Simulation summary

cubic Ge (110) covered by orthorhombic OsP2 (101), coincidence cell 2 / r2SCAN+rVV10 with HSE06 band edges / VBM of the film relative to the substrate: -0.501 eV / CBM of the film relative to the substrate: 0.204 eV
Cmce FeSi2(110) on I4/mcm SrS2(100) / r2SCAN+rVV10 with HSE06 band edges / VBM of the film relative to the substrate: 0.665 eV / CBM of the film relative to the substrate: -0.0878 eV
tetragonal InGaSb2 (112) [zincblende (110)] covered by chalcopyrite ZnSnSb2 (110), coincidence cell 2 / r2SCAN+rVV10 (remark: not checked against measurements) / VBM of the film relative to the substrate: 0.01 eV / CBM of the film relative to the substrate: 0.21 eV
cubic InAs (110) covered by orthorhombic LaCrO3 (001) / r2SCAN+rVV10 with HSE06 band edges / VBM of the film relative to the substrate: -1.82 eV / CBM of the film relative to the substrate: 2.29 eV
R-3c GaF3(01-12) on Pnma YCrO3(110) / r2SCAN+rVV10 with HSE06 band edges / VBM of the film relative to the substrate: -4.45 eV / CBM of the film relative to the substrate: -1.12 eV
Pbca ZnSb(001) on Pmn21 Cu3PSe4(010) / r2SCAN+rVV10 with HSE06 band edges / VBM of the film relative to the substrate: 0.74 eV
orthorhombic LaOS (110) covered by rhombohedral Bi2Se3 (0001) / r2SCAN+rVV10 with HSE06 band edges / VBM of the film relative to the substrate: -1.10 eV
cubic LaAlO3 (110) covered by tetragonal MgF2 (100), coincidence cell 2 / r2SCAN+rVV10 with HSE06 band edges / VBM of the film relative to the substrate: -3.23 eV / CBM of the film relative to the substrate: 1.53 eV